compound & space group & case & functional & remark & result \\
\hline
Sc5CuIn3 & P63/mcm & - & r2SCAN+rVV10 & - & density 5.34 g/cm³; energy above competing phases 41 meV/atom; cohesive energy 4.13 eV/atom; states at Fermi level 0.77 per eV per atom \\
WRh$_3$/Ge(100) interface & - & - & r2SCAN meta-GGA & - & interface energy 0.03 J/m² \\
CsBaB$_3$O$_6$ & P321, #150 & vacancy on the B sublattice (V$_{\mathrm{B}}$), 6g (0.2, 0.58, 0.71) & HSE06 hybrid DFT & - & transition level above valence band (+1/0) 2.28 eV; transition level below conduction band (+1/0) 3.38 eV; transition level above valence band (0/-1) 2.38 eV; transition level below conduction band (0/-1) 3.29 eV; transition level above valence band (-1/-2) 3.50 eV; transition level below conduction band (-1/-2) 2.16 eV \\
VO$_2$ & P-1, #2 & - & r2SCAN+U & - & elastic constant (C44) 43.5 GPa; elastic constant (C55) 53.9 GPa; elastic constant (C66) 55.4 GPa; elastic constant (C14) -11.4 GPa; elastic constant (C15) -19.7 GPa; elastic constant (C16) -14.3 GPa \\
La$_2$OTe$_2$ & Ibam, #72 & p-type transport & HSE06 with spin–orbit coupling & - & Seebeck coefficient at 900 K (doping 1e+18 per cm³) 159 μV/K; Seebeck coefficient at 900 K (doping 1e+19 per cm³) 341 μV/K; Seebeck coefficient at 900 K (doping 1e+20 per cm³) 179 μV/K; Seebeck coefficient at 900 K (doping 1e+21 per cm³) 74 μV/K \\
cubic dysprosium rhodium carbide DyRh3C & Pm-3m, No. 221 & - & r2SCAN meta-GGA & - & wavelength (dip in reflectance) 740 nm; reflectance (dip in reflectance) 49 % \\
ZnBe$_5$N$_4$ & P3m1, #156 & - & r2SCAN meta-GGA & - & shear modulus 142 GPa; Young's modulus 347 GPa \\
Co$_8$Si & I4/mmm, #139 & - & r2SCAN meta-GGA & - & largest atomic moment 1.85 μB; magnetisation 1.65 T; size of the spin polarisation at Fermi level 50 %; lead of parallel spins over the best other order 130 meV per magnetic atom \\
chalcopyrite CuGaS$_2$ & - & Ga on the S site (Ga$_{\mathrm{S}}$), under the most favorable growth conditions for the defect & r2SCAN with HSE06 band edges & - & formation energy with Fermi level at valence band top (charge +2) 1.81 eV; formation energy with Fermi level at valence band top (charge +1) 1.31 eV; formation energy with Fermi level at valence band top (charge 0) 2.30 eV; formation energy with Fermi level at valence band top (charge -1) 3.89 eV; formation energy with Fermi level at valence band top (charge -2) 6.29 eV \\
Ti$_2$NbMo$_3$N$_6$ & R3, #146 & - & PET-OMat-S (machine-learned potential) & - & shear modulus (Hill average) 181.5 GPa; Young's modulus (Hill average) 454.5 GPa; elastic constant C11 473.2 GPa; elastic constant C12 175.5 GPa; elastic constant C13 207.2 GPa; elastic constant C33 668.0 GPa \\
CaSc2Pd9 & P4/mmm & - & r2SCAN meta-GGA & - & interband ε2 (3 eV) 12; interband ε2 (5 eV) 7.2 \\
amorphous Ag25Se75 & - & - & r2SCAN+rVV10 & a learned potential made the glass & density 5.717 g/cm³; Young's modulus 26.0 GPa; mean coordination 3.52; mean bond length 2.606 Å; formation energy 0.0498 eV/atom \\
NbIrCuIn & F-43m, #216 & - & r2SCAN meta-GGA & - & bulk modulus 197 GPa \\
Tl$_2$Ti(IO$_3$)$_6$ & R-3, #148 & - & r2SCAN meta-GGA & - & distance to the next valence band 0.08 eV \\
Bi2ClF5 & Immm & - & HSE06 hybrid DFT & - & calculated band gap 4.99 eV \\
Ba2LaPt & P4/nmm & - & r2SCAN meta-GGA & - & log moment slope with log volume 0.00; hydrostatic bulk modulus 19.3 GPa \\